Simulation summary

When NbTi3Si2Ge2 in Pm is calculated with r²SCAN, the EPC constant λ is 0.363 and the mean free path of electrons at room temperature is 5.352 nm.